Formula, Space group, Method, Result
LiCo₂Rh, F4̄3m, r2SCAN, conventional cell volume 186.6 Å³; number of formula units Z 4
Cr3Si-type Mo₃Al, -, MACE-MPA-0 (machine-learned potential), unit-cell volume 122.6 Å³; number of atoms in the cell 8
YTiRuSi₂, I4̄m2, r2SCAN, cell volume V 171.4 Å³; number of atoms in the cell 10
fluorite-type nickel disilicide, -, AM05, unit cell volume (12 atoms) 155.5 Å³